Task: estimate the DFT (r2SCAN) result for Ag2 I4 Mg1 [I-42m, #121].
Answer: unit cell volume 532.1 Å³, number of atoms in the cell 14 and volume per atom 38.00 Å³

Task: estimate the WC result for V6TeSe [Pm-3].
Answer: unit cell volume (8 atoms) 110.6 Å³

Q: What does hybrid DFT (HSE06) give for Sr2Ag2PSb [P-6m2]?
A: The unit cell volume (6 atoms) is 157.1 Å³.

Task: estimate the DFT (r2SCAN) result for PrZn3WN5 [P1].
Answer: unit cell volume (Z = 2) 273.0 Å³

Task: estimate the DFT (PBEsol) result for HfZrMoN3 [I4mm].
Answer: unit cell volume (12 atoms) 132.9 Å³ and volume per atom 11.07 Å³

Task: estimate the MACE-MPA-0 (machine-learned potential) result for ZrSiO4 (zirconium(IV) silicate) [P-4m2, #115].
Answer: unit cell volume 63.75 Å³ and number of formula units Z 1

Q: What does r2SCAN+rVV10 give for B-ditantalum pentoxide?
A: The unit cell volume is 330.7 Å³, the number of atoms in the cell is 28 and the volume per atom is 11.81 Å³.

Task: estimate the DFT (PBE) result for PdAu2InSn [P3m1].
Answer: unit cell volume (Z = 1) 108.1 Å³

Q: What does optB88-vdW give for Al6 Pd1 Sc2 [P-3m1, #164]?
A: The unit cell volume (9 atoms) is 160.1 Å³.

Q: What does PET-OMat-S (machine-learned potential) give for C2 Cr1 Ta1 [R-3m, #166]?
A: The unit cell volume (hexagonal axes) is 121.1 Å³ and the number of formula units Z is 3.

Task: estimate the vdW-DF3-opt2 result for 1T-titanium(IV) selenide [P-3m1, #164].
Answer: unit cell volume 63.75 Å³, number of atoms in the cell 3 and volume per atom 21.25 Å³

Q: What does DFT (r2SCAN) give for Nb8NiRu3 [C2/m]?
A: The unit cell volume (24 atoms) is 393.8 Å³.